CrI3 in R-3, at 300 K / r2SCAN+U+rVV10 / Λ_median of heat-carrying phonons: 25 nm / median group velocity of heat-carrying phonons: 1.4 km s⁻¹ / median relaxation time of heat-carrying phonons: 16 ps